compound, symmetry, theory, result
BaAg5, F-43m, r²SCAN, field gradient Vzz (Ba) 0.00 ×10²¹ V/m²
Ca3TiTa3N8, R-3m, r²SCAN, field gradient Vzz (Ca) -3.51 ×10²¹ V/m²; field gradient's asymmetry (Ca) 0.18; quadrupole coupling size (Ca) 3.46 MHz; highest NQR line (Ca) 0.739 MHz; field gradient Vzz (Ti) -0.02 ×10²¹ V/m²; field gradient Vzz (Ta) 11.4 ×10²¹ V/m²
NaCr3O8, C2/m, r2SCAN+U, field gradient Vzz (Na) -0.73 ×10²¹ V/m²; field gradient's asymmetry (Na) 0.87; quadrupole coupling size (Na) 1.84 MHz; highest NQR line (Na) 1.03 MHz
FeP4O11, P21/c, r2SCAN+U, field gradient Vzz (Fe) 19.9 ×10²¹ V/m²; field gradient's asymmetry (Fe) 0.03
CaCu6Al6, Immm, r²SCAN, field gradient Vzz (Ca) -0.31 ×10²¹ V/m²; field gradient's asymmetry (Ca) 0.32; quadrupole coupling size (Ca) 0.303 MHz; highest NQR line (Ca) 0.064 MHz
YRu2Ga2C, P4/mmm, r²SCAN, field gradient Vzz (Ga) -2.29 ×10²¹ V/m²; field gradient's asymmetry (Ga) 0.00; quadrupole coupling size (Ga) 9.46 MHz; highest NQR line (Ga) 4.73 MHz; field gradient Vzz (C) 2.92 ×10²¹ V/m²; field gradient's asymmetry (C) 0.00
Mn4Ge2CN, P-3m1, r²SCAN, field gradient Vzz (N) 0.37 ×10²¹ V/m²; field gradient's asymmetry (N) 0.63; quadrupole coupling size (N) 0.183 MHz; highest NQR line (N) 0.166 MHz
MgCuP, P-62m, r²SCAN, field gradient Vzz (Mg) -0.11 ×10²¹ V/m²; quadrupole coupling size (Mg) 0.524 MHz; highest NQR line (Mg) 0.157 MHz; field gradient Vzz (Cu) 1.93 ×10²¹ V/m²; field gradient's asymmetry (Cu) 0.11
SrCo(SO4)2, R-3, r2SCAN+U, field gradient Vzz (Sr) 1.66 ×10²¹ V/m²; field gradient's asymmetry (Sr) 0.00; quadrupole coupling size (Sr) 12.2 MHz; highest NQR line (Sr) 2.04 MHz; field gradient Vzz (Co) 9.25 ×10²¹ V/m²; field gradient's asymmetry (Co) 0.00
SrGa2(P2O7)2, P-1, r²SCAN, field gradient Vzz (Sr) 10.4 ×10²¹ V/m²; field gradient's asymmetry (Sr) 0.85; quadrupole coupling size (Sr) 76.7 MHz; highest NQR line (Sr) 12.0 MHz
LaCuZnGe2, I-4m2, r²SCAN, field gradient Vzz (Ge) 9.30 ×10²¹ V/m²; field gradient's asymmetry (Ge) 0.37; quadrupole coupling size (Ge) 44.1 MHz; highest NQR line (Ge) 7.26 MHz
Y2PtSi3, P6/mmm, r²SCAN, field gradient Vzz (Si) -1.41 ×10²¹ V/m²
ye'elimite (Ca4Al6O12(SO4)), I-43m, r²SCAN, field gradient Vzz (Ca) 3.70 ×10²¹ V/m²; field gradient's asymmetry (Ca) 0.00; quadrupole coupling size (Ca) 3.65 MHz; highest NQR line (Ca) 0.783 MHz; field gradient Vzz (Al) 1.61 ×10²¹ V/m²; field gradient's asymmetry (Al) 0.00
MgNbB4, Immm, r²SCAN, field gradient Vzz (Mg) 0.76 ×10²¹ V/m²; field gradient's asymmetry (Mg) 0.10; quadrupole coupling size (Mg) 3.64 MHz; highest NQR line (Mg) 1.09 MHz; field gradient Vzz (Nb) -3.34 ×10²¹ V/m²; field gradient's asymmetry (Nb) 0.21
ZrAgAu, Imm2, r²SCAN, field gradient Vzz (Zr) -1.70 ×10²¹ V/m²; field gradient's asymmetry (Zr) 0.99; quadrupole coupling size (Zr) 7.22 MHz; highest NQR line (Zr) 1.91 MHz; field gradient Vzz (Ag) -1.02 ×10²¹ V/m²
Li2Hf(BO3)2, P-3, r2SCAN+rVV10, field gradient Vzz (O) -5.97 ×10²¹ V/m²; field gradient's asymmetry (O) 0.85; quadrupole coupling size (O) 3.70 MHz; highest NQR line (O) 1.00 MHz
CsTlHfCl6, P-31c, r2SCAN+rVV10, field gradient Vzz (Hf) 0.46 ×10²¹ V/m²; field gradient's asymmetry (Hf) 0.00; quadrupole coupling size (Hf) 37.4 MHz; highest NQR line (Hf) 8.01 MHz; field gradient Vzz (Cl) 6.04 ×10²¹ V/m²; field gradient's asymmetry (Cl) 0.30
C12H9Cl2N5OZn2, C2/c, r2SCAN+rVV10, field gradient Vzz (Zn) 3.96 ×10²¹ V/m²; field gradient's asymmetry (Zn) 0.87; quadrupole coupling size (Zn) 11.7 MHz; highest NQR line (Zn) 3.16 MHz; field gradient Vzz (O) -10.5 ×10²¹ V/m²; field gradient's asymmetry (O) 0.85
Nb4SbS8, P63/mmc, r²SCAN, field gradient Vzz (Sb) 6.10 ×10²¹ V/m²; field gradient's asymmetry (Sb) 0.00; quadrupole coupling size (Sb) 80.1 MHz; highest NQR line (Sb) 24.0 MHz
La2SnTe, R-3m, r2SCAN+rVV10, field gradient Vzz (Te) -3.44 ×10²¹ V/m²; field gradient's asymmetry (Te) 0.00
Fr3ZnBr5, I4/mcm, r2SCAN+rVV10, field gradient Vzz (Zn) -0.099 ×10²¹ V/m²; field gradient's asymmetry (Zn) 0.00; quadrupole coupling size (Zn) 0.291 MHz; highest NQR line (Zn) 0.087 MHz
Ba3Pt8Sn, R3m, r²SCAN, field gradient Vzz (Sn) -12.1 ×10²¹ V/m²; field gradient's asymmetry (Sn) 0.00
LaRhSe3, Pnma, r²SCAN, field gradient Vzz (La) 3.26 ×10²¹ V/m²; field gradient's asymmetry (La) 0.85; quadrupole coupling size (La) 16.2 MHz; highest NQR line (La) 3.21 MHz; field gradient Vzz (Rh) -2.92 ×10²¹ V/m²; field gradient's asymmetry (Rh) 0.34
Tl9BiTe6, I4/m, r2SCAN+rVV10, field gradient Vzz (Bi) -9.33 ×10²¹ V/m²; field gradient's asymmetry (Bi) 0.00; quadrupole coupling size (Bi) 95.2 MHz; highest NQR line (Bi) 15.9 MHz
Na2IrF6, P42/mnm, r²SCAN, field gradient Vzz (Na) 0.56 ×10²¹ V/m²; field gradient's asymmetry (Na) 0.80; quadrupole coupling size (Na) 1.41 MHz; highest NQR line (Na) 0.778 MHz
InSnSb, P63mc, r2SCAN+rVV10, field gradient Vzz (In) -1.83 ×10²¹ V/m²; field gradient's asymmetry (In) 0.00; quadrupole coupling size (In) 34.1 MHz; highest NQR line (In) 5.68 MHz; field gradient Vzz (Sn) -1.04 ×10²¹ V/m²; field gradient's asymmetry (Sn) 0.00
KAgTiBr6, P-31c, r2SCAN+rVV10, field gradient Vzz (Ti) -0.29 ×10²¹ V/m²; field gradient's asymmetry (Ti) 0.00; quadrupole coupling size (Ti) 1.76 MHz; highest NQR line (Ti) 0.377 MHz; field gradient Vzz (Br) 18.2 ×10²¹ V/m²; field gradient's asymmetry (Br) 0.37
MgPdPt2, P4/mmm, r²SCAN, field gradient Vzz (Mg) -0.35 ×10²¹ V/m²; field gradient's asymmetry (Mg) 0.00; quadrupole coupling size (Mg) 1.70 MHz; highest NQR line (Mg) 0.510 MHz; field gradient Vzz (Pd) -3.29 ×10²¹ V/m²; field gradient's asymmetry (Pd) 0.00
Ba(BrO3)2, C2/c, r²SCAN, field gradient Vzz (Ba) 6.57 ×10²¹ V/m²; field gradient's asymmetry (Ba) 0.72; quadrupole coupling size (Ba) 37.5 MHz; highest NQR line (Ba) 20.3 MHz; field gradient Vzz (Br) -46.0 ×10²¹ V/m²; field gradient's asymmetry (Br) 0.02
LaScAg2, P4/mmm, r²SCAN, field gradient Vzz (La) -16.1 ×10²¹ V/m²; field gradient's asymmetry (La) 0.00; quadrupole coupling size (La) 80.1 MHz; highest NQR line (La) 17.2 MHz; field gradient Vzz (Sc) 1.79 ×10²¹ V/m²; field gradient's asymmetry (Sc) 0.00
CaCd3Br8, R-3m, r2SCAN+rVV10, field gradient Vzz (Ca) 0.48 ×10²¹ V/m²; field gradient's asymmetry (Ca) 0.00; quadrupole coupling size (Ca) 0.470 MHz; highest NQR line (Ca) 0.101 MHz; field gradient Vzz (Cd) 1.24 ×10²¹ V/m²; field gradient's asymmetry (Cd) 0.61
WNiPd, Cmcm, r²SCAN, field gradient Vzz (Pd) 3.60 ×10²¹ V/m²; field gradient's asymmetry (Pd) 0.88; quadrupole coupling size (Pd) 57.4 MHz; highest NQR line (Pd) 15.5 MHz